rev-vdW-DF2 gives SnReSe4 (P2/m) (remark: another spin order may be lower) a total magnetic moment of 0.81 μB per formula unit.